DFT results

AlSnSbO6 (P-31c), W on Sb's site by r2SCAN with HSE06 band edges (remark: further charges may be stable) → no. of unpaired electrons for defect charge +1 0.00, no. of unpaired electrons for defect charge 0 1
Cd3BeTe4 (I-42m), Ni incorporated on the Cd sublattice, site 2a at 0 0 0 by r2SCAN+rVV10 with HSE06 band edges → no. of unpaired electrons for defect charge 0 2, no. of unpaired electrons for defect charge -1 1
ordered CuInTe0.5S1.5 (C2), Cu antisite on the In site by r2SCAN with HSE06 band edges (remark: further charges may be stable) → no. of unpaired electrons for defect charge -1 1, no. of unpaired electrons for defect charge -2 0.00
Mg3Te2Se (Cc), N incorporated on the Te sublattice, site 4a at 0.39 0.25 0.64 by r2SCAN+rVV10 with HSE06 band edges (remark: further charges may be stable) → no. of unpaired electrons for defect charge 0 1, no. of unpaired electrons for defect charge -1 0.00
La3MgAlS7 (P63), N incorporated on the S sublattice, site 2b at 1/3 2/3 0.78 by r2SCAN with HSE06 band edges (remark: further charges may be stable) → no. of unpaired electrons for defect charge 0 1, no. of unpaired electrons for defect charge -1 0.00
SrO2 (C2/c), Sr vacancy by r2SCAN with HSE06 band edges (remark: further charges may be stable) → no. of unpaired electrons for defect charge 0 2, no. of unpaired electrons for defect charge -1 1, no. of unpaired electrons for defect charge -2 0.00
LiPrO2 (P21/c), O vacancy defect, site 4e at 0.07 0.63 0.8 by r2SCAN with HSE06 band edges → no. of unpaired electrons for defect charge +2 0.00, no. of unpaired electrons for defect charge +1 1, no. of unpaired electrons for defect charge 0 0.00, no. of unpaired electrons for defect charge -1 1
Na2HgO2 (I4/mmm), O vacancy defect by r2SCAN with HSE06 band edges (remark: further charges may be stable) → no. of unpaired electrons for defect charge +1 1, no. of unpaired electrons for defect charge 0 0.00